DFT results

According to r²SCAN with HSE06 band edges, C on P's site in Zn2GeSiP4 (space group I-4) (in the growth that favours it most) has a formation energy with the Fermi level at midgap of 1.78 eV.